r2SCAN+rVV10 run on Pb2SiSe4 [P2_1/c] finished: electron effective mass = 0.49 electron masses
r2SCAN+U run on CoSr2TeO6 [P-1] finished: electron effective mass = 0.43 electron masses
r2SCAN+rVV10 run on C8H12Br4 [P2_1/c] finished: electron effective mass = 2.10 electron masses
PBEsol run on AgNaTa2O6 [Amm2] (remark: doubtful) finished: electron effective mass = 0.40 electron masses
r2SCAN+rVV10 run on BiCsGeS4 [P2_1/c] finished: electron effective mass = 0.63 electron masses
r2SCAN+rVV10 run on Ba3PN [Pmc21] finished: electron effective mass = 0.60 electron masses
r2SCAN run on antiperovskite Li3OBr finished: electron effective mass = 0.42 electron masses
r2SCAN+U run on Fe2Na4K2O5 [P4_2/mnm] finished: electron effective mass = 0.67 electron masses
r2SCAN run on TlPHS3 [C2/m] finished: electron effective mass = 0.47 electron masses
r2SCAN+rVV10 run on CH5NTeZn [Pbca] finished: electron effective mass = 0.48 electron masses
r2SCAN run on Ti2InKO6 [C2/c] finished: electron effective mass = 4.00 electron masses
r2SCAN+rVV10 run on Rb2SiBr6 [Fm-3m] finished: electron effective mass = 0.41 electron masses
r2SCAN+rVV10 run on Sr4Br3ClI4 [P1] (remark: doubtful) finished: electron effective mass = 0.73 electron masses
r2SCAN+rVV10 run on 3R-MoS2 [R3m] finished: electron effective mass = 0.72 electron masses; vs lab value: MoS2 (P63/mmc): electron mass 0.85 m_e (approximate, electron-doped surface layer, density of order 1e13 cm-2, ARPES)
PBEsol run on WCd2MgO6 [R3] (remark: doubtful) finished: electron effective mass = 0.81 electron masses
r2SCAN run on Ca3Cu2Zn2As4 [P-3m1] finished: electron effective mass = 0.20 electron masses